crystal, space group, system, method, remark, result, experiment
Rb3TlRu2O8, P-3m1, -, r²SCAN shifted to the HSE06 gap, -, theoretical onset–gap separation (E_onset − E_gap) 0.00 eV; direct absorption onset at α = 10 μm⁻¹ 2.68 eV; direct contribution to the absorption coefficient at 589 nm 0.00 per μm; limiting efficiency of a 0.5-micrometre-thick solar cell based on the direct absorption spectrum 11.2 %, -
gold gallium antimonide Au2GaSb, R3m, -, HSE06 hybrid DFT, -, theoretical band gap 0.0 eV, -
hafnium titanium bismuth phosphide HfTi3Bi2P2, P3m1, "(11-20)-oriented surface, t_film = 9.2 Å", HSE06 hybrid DFT, doubtful: it includes the strain energy of another functional's geometry, surface energy σ 1.5 J/m2, -
HgI2Cl, P1, -, r²SCAN+rVV10, -, average electron effective mass 1.40 m0, -
YFeGe2O7, C2/m, -, r²SCAN+U, -, bulk modulus divided by modulus of rigidity 4.04; P-wave velocity V_P 5.62 km/s; transverse speed of sound 2.43 km/s; average acoustic velocity 2.74 km/s; characteristic Debye temperature Θ 353 K; minimum lattice thermal conductivity κ_min 1.1 W m⁻¹ K⁻¹, -
Hf-Ag-Zn compound HfAg3Zn12, P4/mmm, -, r2SCAN meta-GGA, -, partial DOS of Hf 5d states at E_F per eV and Hf atom 0.87; partial DOS of Ag 4d states at E_F per eV and Ag atom 0.033; partial DOS of Zn 3d states at E_F per eV and Zn atom 0.006, -
Zr-Rh compound ZrRh, Cmcm, -, r2SCAN meta-GGA, -, mean Bader basin volume V_Bader of Zr 13.8 Å^3; mean Bader basin volume V_Bader of Rh 22.2 Å^3, -
wurtzite ZnO, -, uniaxially strained by -0.5% along [1-100], DFT (PBEsol), -, "lowest optical phonon frequency at Γ (imaginary shown as negative) 87.78 cm^-1; κ_l,avg (300 K) 46.55 W m⁻¹ K⁻¹; in-plane (⊥ c) lattice thermal conductivity at room temperature 44.87 W m⁻¹ K⁻¹; lattice thermal conductivity parallel to c (300 K) 49.91 W m⁻¹ K⁻¹; average lattice thermal conductivity of the isotopically pure crystal at room temperature 51.66 W m⁻¹ K⁻¹", "unstrained ZnO (P63mc): thermal conductivity 54 W/(m K) (single crystal, along c, 300 K); unstrained ZnO (wurtzite, P63mc): thermal conductivity 60 W/(m K) (300 K), thermal conductivity 60 W/(m K) (in the basal plane)"
HgMg3Se3Te, P3m1, -2.4% equibiaxial strain in (11-20), DFT (PBEsol), -, lowest optical phonon frequency at Γ (imaginary shown as negative) 20.06 cm^-1, -
P4/mbm V3B2(100) on Pmn21 Cu2MgSiSe4(110), -, -, r²SCAN+rVV10, -, shortest film–substrate distance 2.09 Å; interfacial dipole -0.44 eV, -
magnesium tin zinc oxide MgSn2Zn2O5, R3m, -, DFT-LDA, doubtful: it includes the strain energy of another functional's geometry, enthalpy of formation -1.5 eV per atom, -
AgBiS2, R-3m, -, r2SCAN meta-GGA, -, energy above the convex hull 10 meV atom⁻¹; cohesive energy (E_coh) 3.08 eV per atom; mass density 7.11 g/cc; DFT+SOC formation energy -0.232 eV per atom, "AgBiS2 (matildite, P-3m1): density 6.9 g/cm³ (measured density); AgBiS2 (phase not stated): formation enthalpy -118.6 kJ/mol (298 K, EMF)"
Ba3Au2, P-3m1, -, r2SCAN meta-GGA, -, imaginary part of the dielectric constant due to interband transitions at 0.5 eV 38; imaginary part of the dielectric constant due to interband transitions at 0.75 eV 38; imaginary part of the dielectric constant due to interband transitions at 1 eV 27; imaginary part of the dielectric constant due to interband transitions at 1.25 eV 18; imaginary part of the dielectric constant due to interband transitions at 1.5 eV 13; imaginary part of the dielectric constant due to interband transitions at 2 eV 6.4, -
Hf-Zr-Co-Ga compound Hf3Zr3CoGa2, P-62m, -, r2SCAN meta-GGA, -, number of 4s electrons per gallium atom in filled states 1.2; mean energy of the filled gallium 4s states measured from the Fermi level -6.38 eV; number of 4p electrons per gallium atom in filled states 2.5; mean energy of the filled gallium 4p states measured from the Fermi level -2.04 eV, -
CaMnOS, Pnma, -, r2SCAN meta-GGA, -, theoretical minimum direct band gap 2.84 eV, -
calcium lanthanum phosphide CaLa3P4, Pm-3m, -, r²SCAN+rVV10, -, average net Bader charge per Ca atom 1.45 e; average net Bader charge per La atom 1.70 e; average net Bader charge per P atom -1.64 e, -
V0.5Ru0.5O2, Pmma, random mixed crystal, r²SCAN+U, -, enthalpy of mixing 18.9 meV atom⁻¹; regular-solution interaction parameter 0.227 eV per shared site; total spin moment per atom 0.16 Bohr magnetons per atom; mass density 5.85 g/cc; departure of the cell volume from Vegard's law (positive if larger) 0.5 %, -
Li2Sr4Ca7Si4S14, P-3m1, -, "r²SCAN+rVV10 with independent particles and HSE06's gap, where absorption reaches 1 per μm", -, absorption onset (α = 1 μm⁻¹) 1.45 eV, -
Ba-Zn compound Ba3Zn, Pnma, -, r2SCAN meta-GGA, -, number of electrons per f.u. not assigned to any atom 0.17, -
Y-Pd-Ag compound Y2Pd2Ag, P4/mbm, -, r2SCAN meta-GGA, -, reflectivity (450 nm) 44 %; reflectivity (550 nm) 47 %; reflectivity (633 nm) 50 %; reflectivity (650 nm) 52 %, -
I4/mcm W2B(001) on F-43m AlP(100), -, -, r²SCAN+rVV10, -, shortest film–substrate distance 2.26 Å; interfacial dipole -0.890 eV, -
AgHg(CO3)2, C2/c, -, r2SCAN meta-GGA, -, hole eff. mass (9° from bc-plane normal) 2.3 m0; hole band mass in a direction inclined at 9° to [001] 3.6 m0; hole effective mass along b 5.5 m0, -
URu3B2, P6/mmm, -, r2SCAN meta-GGA, -, number of 6d electrons per uranium atom in filled states 2.7; mean energy of the filled uranium 6d states measured from the Fermi level -2.84 eV; number of 5f electrons per uranium atom in filled states 2.8; mean energy of the filled uranium 5f states measured from the Fermi level -1.25 eV; number of 4d electrons per ruthenium atom in filled states 7.1; mean energy of the filled ruthenium 4d states measured from the Fermi level -2.97 eV, -
calcium ruthenium carbide CaRu2C2, I4/mmm, -, r2SCAN meta-GGA, -, average interband contribution to Im(ε) in the 800–2500 nm range 15, -